{"compound": "ZnGa₂SSe₃", "space_group": "P1", "method": "DFT-r2SCAN", "unit-cell volume (7 atoms) [Å³]": 163.7, "volume per atom [Å³]": 23.39}
{"compound": "scandium titanium nitride (ScTi₂N₃)", "space_group": "P3̄m1", "method": "DFT-PBEsol", "unit-cell volume (Z = 1) [Å³]": 58.87, "volume per atom [Å³]": 9.812}
{"compound": "RbCdIrBr₄Cl₂", "space_group": "C2", "method": "DFT-HSE06", "unit-cell volume [Å³]": 602.5, "number of atoms in the cell": 18}
{"compound": "Ga3AsSb2", "space_group": "Imm2", "method": "MACE-MPA-0 (machine-learned potential)", "unit-cell volume (12 atoms) [Å³]": 332.5}
{"compound": "lithium metaphosphate", "space_group": "Ama2", "method": "r²SCAN+rVV10", "unit-cell volume [Å³]": 274.6, "number of atoms in the cell": 20}
{"compound": "ZrPd intermetallic", "space_group": "P4/nmm", "method": "PBEsol+SOC", "unit-cell volume [Å³]": 72.40, "number of formula units Z": 2}
{"compound": "Ti₂MoGa₂ intermetallic", "space_group": "C2/m", "method": "DFT-HSE06", "remark": "doubtful: it relaxed to a cell whose proportions differ from the given one's by over 8%", "unit-cell volume (Z = 2) [Å³]": 156.3}
{"compound": "tin selenohypodiphosphate", "space_group": "P2₁/c", "method": "LAK", "remark": "it relaxed far from the starting structure", "unit-cell volume [Å³]": 584.0, "number of atoms in the cell": 20}
{"compound": "CdGaAsSe", "space_group": "R3m", "method": "DFT-r2SCAN", "unit-cell volume (hexagonal axes) [Å³]": 306.0, "number of atoms in the cell": 12}
{"compound": "K2AlGaSe4", "space_group": "P1", "method": "PET-OMAD-S (machine-learned potential)", "unit-cell volume [Å³]": 698.2, "number of formula units Z": 3}
{"compound": "ThNi₃Pt₂ intermetallic", "space_group": "Amm2", "method": "DFT-r2SCAN", "unit-cell volume [Å³]": 188.8, "number of atoms in the cell": 12}
{"compound": "K2PdHg2", "space_group": "Cmce", "method": "optB86b-vdW", "unit-cell volume [Å³]": 598.4, "number of atoms in the cell": 20, "volume per atom [Å³]": 29.92}
{"compound": "Sn₄STe₃", "space_group": "R3m", "method": "DFT-PBEsol", "unit-cell volume (hexagonal axes) [Å³]": 721.3, "number of formula units Z": 3}
{"compound": "vanadium cobalt germanide (VCoGe)", "space_group": "F4̄3m", "method": "DFT-HSE06", "unit-cell volume [Å³]": 160.9, "number of atoms in the cell": 12, "volume per atom [Å³]": 13.41}
{"compound": "In₂Ga₂PSb₃", "space_group": "R3m", "method": "DFT-PBEsol", "unit-cell volume (hexagonal axes) [Å³]": 700.3, "number of formula units Z": 3, "volume per atom [Å³]": 29.18}
{"compound": "cesium platinum copper hydride (CsPtCuH₆)", "space_group": "P312", "method": "DFT-r2SCAN", "unit-cell volume (9 atoms) [Å³]": 122.9}
{"compound": "MgZnSe2", "space_group": "Cm", "method": "MACE-MPA-0 (machine-learned potential)", "unit-cell volume [Å³]": 612.3, "number of atoms in the cell": 24}
{"compound": "α-aluminum fluoride", "space_group": "R3̄c", "method": "SevenNet-l3i5 (machine-learned potential)", "unit-cell volume (hexagonal axes) [Å³]": 277.1, "number of formula units Z": 6}
{"compound": "ordered Nb₂Te₀.₂₅Se₀.₇₅", "space_group": "I4mm", "method": "rVV10", "unit-cell volume (24 atoms) [Å³]": 495.8}
{"compound": "La₂Ir₂Ni intermetallic", "space_group": "Immm", "method": "DFT-HSE06", "unit-cell volume (Z = 2) [Å³]": 208.3}
{"compound": "silver tantalum chloride (AgTaCl₇)", "space_group": "P1̄", "method": "r²SCAN+rVV10", "unit-cell volume [Å³]": 454.7, "number of atoms in the cell": 18}
{"compound": "barium strontium indium nitride (BaSrIn₂N₂)", "space_group": "Imma", "method": "SCAN+rVV10", "unit-cell volume [Å³]": 528.0, "number of formula units Z": 4}
{"compound": "YbBeSi", "space_group": "P63/mmc", "method": "DFT-PBE", "unit-cell volume (Z = 2) [Å³]": 105.5}
{"compound": "rubidium silver bismuth bromide (RbAgBiBr₆)", "space_group": "C2", "method": "r²SCAN+rVV10", "unit-cell volume (18 atoms) [Å³]": 655.4}